crystal; space group; system; functional; remark; result; observed
RbCuSbCl5; C2/c; 121Sb Mössbauer spectrum; r2SCAN+rVV10; -; "Sb Mössbauer isomer shift with respect to InSb -10.34 mm/s; Sb quadrupole coupling constant -3.32 mm/s; principal component of the electric field gradient at the antimony site 7.58 ×10²¹ V/m²; EFG asymmetry (Sb) 0.24"; -
Sr3Mg4In2; C2/m; -; r2SCAN; -; number of electrons per f.u. not assigned to any atom 0.30; -
Ag2CdSnTe3S; Cm; -; HSE06+SOC; -; "intrinsic Seebeck coefficient along the direction of highest electrical conductivity at room temperature -113 μV K⁻¹; intrinsic Seebeck coefficient along the direction of highest electrical conductivity at 600 K -76 μV K⁻¹; intrinsic Seebeck coefficient along the direction of highest electrical conductivity at 900 K -35 μV K⁻¹; thermoelectric power of the undoped crystal along its second-best conducting axis at room temperature -670 μV K⁻¹; thermoelectric power of the undoped crystal along its second-best conducting axis at 600 K -362 μV K⁻¹; thermoelectric power of the undoped crystal along its second-best conducting axis at 900 K -258 μV K⁻¹"; -
CsTiO6Br; P312; -; r2SCAN+D3(BJ); -; computed energy gap 1.61 eV; -
Sc3AsTe3; P63/m; at 600 K; r2SCAN+rVV10; -; "median mean free path of heat-carrying phonons 19 nm; κ-weighted median phonon speed 2.0 km/s; median relaxation time τ of the heat carriers 9.6 ps"; -
herbertsmithite (Cu3Zn(OH)6Cl2); -; -; r2SCAN; -; mass-specific isochoric heat capacity at 298 K 0.655 J/(g K); -
C15 TaCr2; -; -; PBEsol; -; N(E) within ~0.4 eV of E_F 1.060 states/eV per atom; -
VMnCoCu; Pmmm; -; r2SCAN; doubtful; "N(E) within ~0.2 eV of E_F 0.477 states/eV per atom; mean Fermi speed 3.455 10⁵ m/s; spin polarization near E_F -66.40 %; polycrystalline shear modulus in the Voigt-Reuss-Hill approximation 76.57 GPa; Hill-averaged Young's modulus 191.7 GPa; maximum local spin moment 3.096 Bohr magnetons"; -
Ru5Si3; Pbam; spin-orbit: if heavy; r2SCAN with the coupling to phonons; -; Sommerfeld coefficient γ (r2SCAN, SOC-corrected where applicable) 23.00 mJ/(mol K²); -
CoPd2Al3(110) slab; P4/mmm; 4.1 Å slab; PBEsol+DMFT; -; "maximum dynamically screened moment of a d shell in the paramagnetic state 0.831 Bohr magnetons; largest instantaneous d-shell magnetic moment 1.494 Bohr magnetons; m*/m_band 2.132"; -
Nb5Hf; C2/m; -1% uniaxial strain parallel to [100]; HSE12s+SOC; -; "N(E) within ~0.2 eV of E_F 1.153 states/eV per atom; E_strained − E_unstrained 0.544 meV per atom; uniaxial stress σ (positive in tension) -1.280 GPa"; -
indium monosulfide (100)/calcium fluoride (110); -; -; r2SCAN+rVV10 with HSE06 band edges; -; "valence band offset ΔE_v (positive if lower in CaF2) 1.82 eV; conduction band offset ΔE_c (positive if lower in CaF2) -5.79 eV"; -
BaSrMgGa2Bi4; Cm; -; SevenNet-l3i5 (machine-learned potential); -; bulk modulus B_0 28 GPa; -
Y5ZnBi2; Pnma; -; r2SCAN+rVV10; -; "saturation magnetisation μ_0M_s 0.052 T; spin polarization at E_F -33 %"; -
Ni3Pd2; R-3m; -; r2SCAN; -; bulk modulus B_0 187 GPa; -
crystalline Nb3Ir on amorphous Al2O3 with 4.5 O/nm² between them; -; -; r2SCAN; a learned potential made the glass; "vacuum WF of the gate electrode with the dielectric removed 4.801 eV; unrelaxed W_sep 2.759 J/m2"; -
V2NiSi2; Immm; -; mBEEF; doubtful: it includes the strain energy of another functional's geometry; ΔH_f -0.48 eV atom⁻¹; -
Ca3Cr2(SeO3)6; R-3c; -; r2SCAN+U; -; "electron density-of-states effective mass 7.2 m₀; electron effective density of states (Nc) at room temperature 4.9e+20 cm⁻³; energy distance to the next-lowest conduction band with the same spin orientation 0.00 eV; energy offset to the CBM of the other spin channel 0.51 eV; effective hole mass 6.6 m₀; hole density-of-states effective mass 5.4 m₀"; -
TiNb5; Cmmm; P = 10 GPa; PBEsol; -; lowest ω_opt(Γ) (< 0 if imaginary) 115.0 cm-1; -
CaCrIn5; P4/mmm; -; r2SCAN; -; "colour parameter L* 86; CIELAB a* 1; b* (CIELAB color) 0.00; colour coordinate C* (CIELAB) 1"; -
MoPt/a-SiO2 stack; -; -; r2SCAN with HSE06 band edges; "a learned potential made the glass; doubtful"; p-type Schottky barrier 4.656 eV; -
Pa2InSb3; P-4m2; -; r2SCAN+rVV10; -; "average Pa Bader charge 1.51 e; average In Bader charge -0.10 e; average Sb Bader charge -0.97 e"; -
PbCl2-type BaF2; -; -; HSE06+BSE; -; "lowest direct exciton binding energy 1.282 eV; energy of the first bright exciton 7.865 eV; refractive index at λ = 589 nm from the Bethe–Salpeter equation 1.638"; refractive index = 1.518 (PbCl2 type, at 589 nm)
Yb2Ni12P7; P-6; -; PBE0; -; ΔH_f -0.71 eV atom⁻¹; -
LaMg2TaN4; Pmn2_1; -; r2SCAN; -; "per-atom electron population of the occupied La(5d) states 1.6; occupied La 5d band center relative to the valence band maximum -2.20 eV; per-atom electron population of the occupied La(4f) states 0.2; occupied La 4f band center relative to the valence band maximum -1.40 eV; per-atom electron population of the occupied Ta(5d) states 2.9; occupied Ta 5d band center relative to the valence band maximum -2.70 eV"; -
Cr2Au5Si; Pbam; -; r2SCAN; not the ground state; net magnetization 0.96 μB/atom; -
Li3YPu2Te6; C2/m; -; r2SCAN+rVV10; -; ΔH_f -1.39 eV atom⁻¹; -
Co4RhIr; Immm; -; r2SCAN; -; "nearest-neighbour Co–Co distance 2.33 Å; nearest-neighbour bond length d(Rh–Ir) 2.57 Å"; -
Hf2V2Ru; I4/mmm; -; r2SCAN; -; net magnetization 0.00 μB/atom; -
CsRb2AuPb2Sn2; Pmmn; -; G₀W₀@r2SCAN (with r2SCAN's spin-orbit coupling added); -; "computed direct bandgap E_g,dir (G0W0 with SOC) 1.25 eV; computed offset of the smallest direct gap above the band gap in G0W0 with SOC 0.10 eV"; -
Np2O(PO4)2; Cmce; -; r2SCAN shifted to the HSE06 gap; -; "index of refraction along a at a wavelength of 589 nm 1.70; real part of the refractive index for E ∥ b at 589 nm 1.87; n_c(589 nm) 1.77"; -
Ba2AlSbAs; P2_1/m; -; r2SCAN+rVV10; -; electronic DOS at the Fermi energy 0.36 per eV per atom; -